crystal, symmetry, expt., functional, result
Ag5BiSe4, Immm, -, r²SCAN, me* (DOS) 0.89 mₑ; effective density of states for electrons at T = 300 K 2.1e+19 per cm³; energy offset of the second conduction band from the first 1.10 eV; effective mass (holes) 0.38 mₑ; effective hole mass for density of states calculations 1.7 mₑ; valence band effective density of states Nv at 300 K 5.7e+19 per cm³
RbMgAlH6, No. 74, -, r²SCAN, me* (DOS) 0.46 mₑ; effective density of states for electrons at T = 300 K 7.8e+18 per cm³; energy offset of the second conduction band from the first 1.10 eV; effective mass (holes) 1.1 mₑ; effective hole mass for density of states calculations 1.4 mₑ; valence band effective density of states Nv at 300 K 4e+19 per cm³
Na2FeO3, P-1, -, r²SCAN+U, me* (DOS) 8.9 mₑ; effective density of states for electrons at T = 300 K 6.6e+20 per cm³; gap to the next-higher conduction band in the same spin channel 1.21 eV; effective mass (holes) 9.4 mₑ; effective hole mass for density of states calculations 16 mₑ; valence band effective density of states Nv at 300 K 1.7e+21 per cm³
CoRhTiSe4, No. 8, -, r²SCAN, me* (DOS) 1.1 mₑ; effective density of states for electrons at T = 300 K 2.8e+19 per cm³; gap to the next-higher conduction band in the same spin channel 0.04 eV; effective mass (holes) 0.88 mₑ; effective hole mass for density of states calculations 1.0 mₑ; valence band effective density of states Nv at 300 K 2.7e+19 per cm³
RbBa4P3O, No. 140, -, r²SCAN+rVV10, me* (DOS) 4.7 mₑ; effective density of states for electrons at T = 300 K 2.6e+20 per cm³; energy offset of the second conduction band from the first 0.00 eV; effective mass (holes) 0.78 mₑ; effective hole mass for density of states calculations 1.3 mₑ; valence band effective density of states Nv at 300 K 3.6e+19 per cm³
Tl3La2YS6, C2/m, -, r²SCAN+rVV10, me* (DOS) 1.9 mₑ; effective density of states for electrons at T = 300 K 6.5e+19 per cm³; energy offset of the second conduction band from the first 0.10 eV; effective mass (holes) 0.42 mₑ; effective hole mass for density of states calculations 0.44 mₑ; valence band effective density of states Nv at 300 K 7.3e+18 per cm³
KLiFeCl5, C2/c, -, r²SCAN+U+rVV10, me* (DOS) 22 mₑ; effective density of states for electrons at T = 300 K 2.7e+21 per cm³; gap to the next-higher conduction band in the same spin channel 0.00 eV; effective mass (holes) 12 mₑ; effective hole mass for density of states calculations 8.8 mₑ; valence band effective density of states Nv at 300 K 6.6e+20 per cm³
LiAg3F4, No. 31, -, r²SCAN, me* (DOS) 0.69 mₑ; effective density of states for electrons at T = 300 K 1.4e+19 per cm³; energy offset of the second conduction band from the first 2.30 eV; effective mass (holes) 14 mₑ; effective hole mass for density of states calculations 27 mₑ; valence band effective density of states Nv at 300 K 3.5e+21 per cm³
K3LaNd2Te6, C2/m, -, r²SCAN+rVV10, me* (DOS) 1.3 mₑ; effective density of states for electrons at T = 300 K 3.8e+19 per cm³; energy offset of the second conduction band from the first 0.21 eV; effective mass (holes) 0.62 mₑ; effective hole mass for density of states calculations 1.1 mₑ; valence band effective density of states Nv at 300 K 3.1e+19 per cm³
C4H6ClLiO6, P-1, -, r²SCAN+rVV10, me* (DOS) 7.5 mₑ; effective density of states for electrons at T = 300 K 5.1e+20 per cm³; energy offset of the second conduction band from the first 0.01 eV; effective mass (holes) 33 mₑ; effective hole mass for density of states calculations 27 mₑ; valence band effective density of states Nv at 300 K 3.5e+21 per cm³
Nd3Au3Sb4, I-43d, -, r²SCAN+rVV10, me* (DOS) 0.44 mₑ; effective density of states for electrons at T = 300 K 7.2e+18 per cm³; energy offset of the second conduction band from the first 0.00 eV; effective mass (holes) 1.3 mₑ; effective hole mass for density of states calculations 6.7 mₑ; valence band effective density of states Nv at 300 K 4.4e+20 per cm³
Sr(SH)Br, No. 186, -, r²SCAN+rVV10, me* (DOS) 1.3 mₑ; effective density of states for electrons at T = 300 K 3.9e+19 per cm³; energy offset of the second conduction band from the first 0.87 eV; effective mass (holes) 2.2 mₑ; effective hole mass for density of states calculations 7.6 mₑ; valence band effective density of states Nv at 300 K 5.2e+20 per cm³
In2Te3, No. 169, "In2Te3 (α, cubic, F-43m): hole mass = 1.1 m_e", r²SCAN+rVV10, me* (DOS) 1.7 mₑ; effective density of states for electrons at T = 300 K 5.7e+19 per cm³; energy offset of the second conduction band from the first 0.00 eV; effective mass (holes) 1.2 mₑ; effective hole mass for density of states calculations 1.0 mₑ; valence band effective density of states Nv at 300 K 2.5e+19 per cm³
Ba2PrOsO6, Fm-3m, -, r²SCAN, me* (DOS) 1.4 mₑ; effective density of states for electrons at T = 300 K 4.1e+19 per cm³; gap to the next-higher conduction band in the same spin channel 0.63 eV; effective mass (holes) 2.2 mₑ; effective hole mass for density of states calculations 3.3 mₑ; valence band effective density of states Nv at 300 K 1.5e+20 per cm³
Sm(OH)2F, No. 11, -, r²SCAN, me* (DOS) 0.64 mₑ; effective density of states for electrons at T = 300 K 1.3e+19 per cm³; energy offset of the second conduction band from the first 1.32 eV; effective mass (holes) 2.5 mₑ; effective hole mass for density of states calculations 3.0 mₑ; valence band effective density of states Nv at 300 K 1.3e+20 per cm³
CaTi(BO3)2, No. 148, -, r²SCAN, me* (DOS) 14 mₑ; effective density of states for electrons at T = 300 K 1.3e+21 per cm³; energy offset of the second conduction band from the first 0.01 eV; effective mass (holes) 2.1 mₑ; effective hole mass for density of states calculations 4.7 mₑ; valence band effective density of states Nv at 300 K 2.6e+20 per cm³
PbCrAsO6, No. 149, -, r²SCAN+U, me* (DOS) 9.9 mₑ; effective density of states for electrons at T = 300 K 7.9e+20 per cm³; gap to the next-higher conduction band in the same spin channel 0.00 eV; effective mass (holes) 0.71 mₑ; effective hole mass for density of states calculations 0.73 mₑ; valence band effective density of states Nv at 300 K 1.6e+19 per cm³
C12H8O4, No. 2, -, r²SCAN+rVV10, me* (DOS) 5.4 mₑ; effective density of states for electrons at T = 300 K 3.2e+20 per cm³; energy offset of the second conduction band from the first 0.15 eV; effective mass (holes) 2.9 mₑ; effective hole mass for density of states calculations 2.7 mₑ; valence band effective density of states Nv at 300 K 1.1e+20 per cm³
K2Mg2Se2S, C2/m, -, r²SCAN+rVV10, me* (DOS) 0.28 mₑ; effective density of states for electrons at T = 300 K 3.8e+18 per cm³; energy offset of the second conduction band from the first 1.35 eV; effective mass (holes) 2.0 mₑ; effective hole mass for density of states calculations 3.4 mₑ; valence band effective density of states Nv at 300 K 1.6e+20 per cm³
CsKCaH4, I4mm, -, r²SCAN, me* (DOS) 3.1 mₑ; effective density of states for electrons at T = 300 K 1.4e+20 per cm³; energy offset of the second conduction band from the first 0.90 eV; effective mass (holes) 1.7 mₑ; effective hole mass for density of states calculations 5.3 mₑ; valence band effective density of states Nv at 300 K 3.1e+20 per cm³
Ca5In2As6, No. 55, -, r²SCAN+rVV10, me* (DOS) 0.62 mₑ; effective density of states for electrons at T = 300 K 1.2e+19 per cm³; energy offset of the second conduction band from the first 0.00 eV; effective mass (holes) 0.51 mₑ; effective hole mass for density of states calculations 1.9 mₑ; valence band effective density of states Nv at 300 K 6.6e+19 per cm³
barysilite Pb8MnSi6O21, -, -, r²SCAN+U, me* (DOS) 1.5 mₑ; effective density of states for electrons at T = 300 K 4.6e+19 per cm³; gap to the next-higher conduction band in the same spin channel 0.12 eV; ΔE from CBM to opposite-spin CBM 0.01 eV; effective mass (holes) 13 mₑ; effective hole mass for density of states calculations 8.1 mₑ
YbPdF6, R-3, -, r²SCAN, me* (DOS) 16 mₑ; effective density of states for electrons at T = 300 K 1.7e+21 per cm³; gap to the next-higher conduction band in the same spin channel 0.10 eV; ΔE from CBM to opposite-spin CBM 0.74 eV; effective mass (holes) 3.3 mₑ; effective hole mass for density of states calculations 2.5 mₑ
Li2TiV2O6, P-1, -, r²SCAN+U, me* (DOS) 2.8 mₑ; effective density of states for electrons at T = 300 K 1.1e+20 per cm³; gap to the next-higher conduction band in the same spin channel 0.17 eV; effective mass (holes) 6.3 mₑ; effective hole mass for density of states calculations 8.3 mₑ; valence band effective density of states Nv at 300 K 6e+20 per cm³
AgGaCl4, No. 82, -, r²SCAN+rVV10, me* (DOS) 0.47 mₑ; effective density of states for electrons at T = 300 K 8e+18 per cm³; energy offset of the second conduction band from the first 2.08 eV; effective mass (holes) 9.5 mₑ; effective hole mass for density of states calculations 14 mₑ; valence band effective density of states Nv at 300 K 1.3e+21 per cm³
NaCu2NpCl8, No. 2, -, r²SCAN+rVV10, me* (DOS) 4.3 mₑ; effective density of states for electrons at T = 300 K 2.2e+20 per cm³; gap to the next-higher conduction band in the same spin channel 0.83 eV; ΔE from CBM to opposite-spin CBM 1.45 eV; effective mass (holes) 5.9 mₑ; effective hole mass for density of states calculations 3.3 mₑ
CaAgW2O8, No. 2, -, r²SCAN, me* (DOS) 6.7 mₑ; effective density of states for electrons at T = 300 K 4.3e+20 per cm³; gap to the next-higher conduction band in the same spin channel 2.49 eV; effective mass (holes) 0.82 mₑ; effective hole mass for density of states calculations 1.6 mₑ; valence band effective density of states Nv at 300 K 5e+19 per cm³
ReCl3, No. 166, -, r²SCAN+rVV10, me* (DOS) 16 mₑ; effective density of states for electrons at T = 300 K 1.6e+21 per cm³; energy offset of the second conduction band from the first 0.00 eV; effective mass (holes) 20 mₑ; effective hole mass for density of states calculations 15 mₑ; valence band effective density of states Nv at 300 K 1.4e+21 per cm³
K3PuBr7, No. 8, -, r²SCAN+rVV10, me* (DOS) 7.4 mₑ; effective density of states for electrons at T = 300 K 5.1e+20 per cm³; gap to the next-higher conduction band in the same spin channel 0.20 eV; ΔE from CBM to opposite-spin CBM 1.28 eV; effective mass (holes) 3.9 mₑ; effective hole mass for density of states calculations 4.8 mₑ
Li4CaBi2, R-3m, -, r²SCAN, me* (DOS) 1.2 mₑ; effective density of states for electrons at T = 300 K 3.2e+19 per cm³; energy offset of the second conduction band from the first 0.66 eV; effective mass (holes) 0.35 mₑ; effective hole mass for density of states calculations 0.78 mₑ; valence band effective density of states Nv at 300 K 1.7e+19 per cm³
double perovskite NaBa2IO6, -, -, r²SCAN, me* (DOS) 0.52 mₑ; effective density of states for electrons at T = 300 K 9.5e+18 per cm³; energy offset of the second conduction band from the first 2.30 eV; effective mass (holes) 2.9 mₑ; effective hole mass for density of states calculations 8.8 mₑ; valence band effective density of states Nv at 300 K 6.5e+20 per cm³
C17H17N3O2, Pc, -, r²SCAN+rVV10, me* (DOS) 6.2 mₑ; effective density of states for electrons at T = 300 K 3.9e+20 per cm³; energy offset of the second conduction band from the first 0.13 eV; effective mass (holes) 7.5 mₑ; effective hole mass for density of states calculations 10 mₑ; valence band effective density of states Nv at 300 K 8.3e+20 per cm³